{"formula": "antifluorite lithium telluride", "sg": "Fm-3m", "xc": "r2SCAN", "unit cell volume (Z = 4) [Å³]": 274.6}
{"formula": "Hf3ScN2S2", "sg": "P3m1", "xc": "rev-vdW-DF2", "unit cell volume (8 atoms) [Å³]": 113.2}